Compound  Functional  Centroid of the Ca-projected phonon DOS [cm⁻¹]  Centroid of the Nb-projected phonon DOS [cm⁻¹]  Centroid of the O-projected phonon DOS [cm⁻¹]
orthorhombic CaNbO₃  r2SCAN  181  245  396